Computed values

Q: What does HISS give for MoCoGaC (molybdenum cobalt gallium carbide) in P63mc?
A: The energy relative to the P-3m1 structure is -8.92 meV/atom.